| formula | symmetry | functional | distance to the next valence band of its spin [eV] |
|---|---|---|---|
| K<sub>2</sub>Li<sub>2</sub>PuO<sub>4</sub> | C2/m, no. 12 | DFT-r2SCAN | 0.04 |
| RbBiMnTe3 | P21/m | r2SCAN+rVV10 | 0.00 |
| Na<sub>2</sub>ZnNiF<sub>6</sub> | P2<sub>1</sub>/c, no. 14 | r2SCAN+U | 0.11 |
| SrPb<sub>2</sub>CrCl<sub>8</sub> | P2/m, no. 10 | r2SCAN+U+rVV10 | 0.98 |
| MnCm6Si2S14 | P3 | DFT-r2SCAN | 0.00 |
| C<sub>12</sub>H<sub>14</sub>CuN<sub>4</sub>O<sub>5</sub> | C2, no. 5 | r2SCAN+rVV10 | 0.00 |
| CaLa<sub>2</sub>Cu<sub>2</sub>O<sub>7</sub> | I4/mmm, no. 139 | DFT-r2SCAN | 0.00 |
| K<sub>2</sub>NiCl<sub>3</sub>F | Immm, no. 71 | r2SCAN+U | 0.03 |
| dittmarite-type KMnPO<sub>4</sub>·H<sub>2</sub>O | - | r2SCAN+U | 0.11 |
| CsAgBiBr<sub>6</sub> | C2, no. 5 | r2SCAN+rVV10 | 0.22 |
| Cu<sub>2</sub>Fe<sub>2</sub>Ge<sub>4</sub>O<sub>13</sub> | P2<sub>1</sub>/m, no. 11 | r2SCAN+U | 0.00 |
| Ag<sub>2</sub>NiF<sub>4</sub> | Pbam, no. 55 | r2SCAN+U | 0.02 |
| BaAgW<sub>2</sub>O<sub>8</sub> | P-1, no. 2 | DFT-r2SCAN | 0.97 |
| La<sub>4</sub>Mn<sub>5</sub>Si<sub>4</sub>O<sub>22</sub> | C2/m, no. 12 | r2SCAN+U | 0.25 |
| RbFe<sub>2</sub>Te<sub>3</sub> | Cmcm, no. 63 | r2SCAN+rVV10 | 0.00 |
| FrGdCdTe<sub>3</sub> | Cmcm, no. 63 | r2SCAN+rVV10 | 0.02 |